First-principles data

Compound, Symmetry, Functional, Result
P2TeO6F2, P-3, HSE06, ε∞ 2.91; index of refraction 1.71; double refraction 0.188; reflectivity below the band gap 0.068; clamped-ion polarisability 14.4 Å³ per formula unit
TlEuMnS3, P21/m, r2SCAN, density of states at the Fermi level 0.54 per eV per atom
Cu6CdO8, Fm-3m, r2SCAN, E_form -0.8 eV/atom
CaZr3O, Cmcm, r2SCAN, net magnetization 0.0 μB per atom